Bi2SnCd2 in #164; r2SCAN meta-GGA; total spin moment 0.00 μB per formula unit